DFT (PBEsol) gives marcasite FeS$_{2}$ (P = 15 GPa) (remark: doubtful) an electron effective mass of 1.42 m0.
HSE06 hybrid DFT predicts that PbBa$_{2}$PoO$_{6}$ (C2/m) has a calculated energy band gap of 0.93 eV.